Simulation summary

[r²SCAN] NbRuFe4 (space group F-43m): lowest zone-centre optic mode frequency (negative when imaginary) = 143.1 cm-1
[PET-OMat-S (machine-learned potential)] ordered WMn₂Ge₀.₅Si₀.₅ (space group P4/mmm): lowest zone-centre optic mode frequency (negative when imaginary) = 110.6 cm-1
[PET-OMAD-S (machine-learned potential)] Cu₂Ga₃ (space group P3̄m1), +1.5% strain applied along the [0001] axis: lowest zone-centre optic mode frequency (negative when imaginary) = 78.13 cm-1
[GGA-PBEsol] ordered Cd₀.₆Hg₀.₄Te (space group Imm2): lowest zone-centre optic mode frequency (negative when imaginary) = 21.31 cm-1, Tr(κ_L)/3 at 300 K = 1.706 W/m·K, average lattice thermal conductivity of the isotopically pure crystal at 300 K = 1.713 W/m·K
[GGA-PBEsol] CdSe (space group P4₂/mnm), +3.6% shear deformation between [110] and [001]: lowest zone-centre optic mode frequency (negative when imaginary) = 12.72 cm-1
[PET-OMat-S (machine-learned potential)] Mn4S3Se (space group Cm), on the lattice of Cd4S3Se: lowest zone-centre optic mode frequency (negative when imaginary) = 67.45 cm-1
[GGA-PBEsol] KNa₄CuO₂Se (space group P4/mmm), +3% strain along [001], no Poisson relaxation: lowest zone-centre optic mode frequency (negative when imaginary) = 68.62 cm-1, mean clamped-ion dielectric constant = 3.654, n_∞ (orientational average) = 1.912
[r²SCAN] Sn3SeTe2 (space group P3m1): lowest zone-centre optic mode frequency (negative when imaginary) = 44.48 cm-1
[PET-MAD-S 1.6 (machine-learned potential)] HfVSn (space group I4/mmm): lowest zone-centre optic mode frequency (negative when imaginary) = 69.90 cm-1
[GGA-PBEsol] Ag₈CuNi (space group Cmmm), biaxially strained by -3% in the (001) plane: lowest zone-centre optic mode frequency (negative when imaginary) = 72.42 cm-1
[GGA-PBEsol] Pt3Hg2 (space group P-3m1): lowest zone-centre optic mode frequency (negative when imaginary) = 31.40 cm-1
[rVV10] B1 CdS, biaxially strained by -1% in the (110) plane: lowest zone-centre optic mode frequency (negative when imaginary) = 122.5 cm-1
[PET-OMat-S (machine-learned potential)] TiCoAgAl (space group P4mm): lowest zone-centre optic mode frequency (negative when imaginary) = 101.2 cm-1
[rVV10] ZrSnS₂Te₂ (space group P3m1): lowest zone-centre optic mode frequency (negative when imaginary) = 21.18 cm-1
[r²SCAN] WMnRuAl (space group F-43m): lowest zone-centre optic mode frequency (negative when imaginary) = 169.3 cm-1
[GGA-PBEsol] Ca₆S₅Se (space group C2/m): lowest zone-centre optic mode frequency (negative when imaginary) = 126.2 cm-1